First-principles data

D019 Mg3Cd; revTPSS; unit-cell volume 170.6 Å³; number of formula units Z 2
rhombohedral KLi2NpI6 in R3; r2SCAN+rVV10; unit-cell volume (hexagonal axes, Z = 3) 1130 Å³
trigonal AgCuAl in P3m1; PET-OMat-S (machine-learned potential); unit-cell volume (Z = 1) 45.38 Å³
tetragonal Pd2Cu2Zn in I4/mmm; r2SCAN-L; unit-cell volume 134.5 Å³; number of formula units Z 2; volume per atom 13.45 Å³
orthorhombic NaCaC2 in Imm2; r2SCAN; unit-cell volume (Z = 2) 139.6 Å³
monoclinic Ca2BiFeO6 in C2/m; r2SCAN+U; unit-cell volume (20 atoms) 250.2 Å³
monoclinic GaI3 in P2_1/c; r2SCAN+rVV10; unit-cell volume 643.5 Å³; number of atoms in the cell 16
InGaSb2 in P3m1; PBE; unit-cell volume 133.0 Å³; number of atoms in the cell 4; volume per atom 33.26 Å³
MgGa2 in I4/mmm; LDA; unit-cell volume (6 atoms) 108.7 Å³
SrSnTe2 in R-3m; mBEEF; unit-cell volume (hexagonal axes, Z = 3) 428.1 Å³; volume per atom 35.68 Å³
orthorhombic Mg2PtAg in Pmmm; optB88-vdW; unit-cell volume (4 atoms) 67.91 Å³
orthorhombic Rb2GdScO4 in Pbcm; r2SCAN; unit-cell volume (Z = 4) 515.5 Å³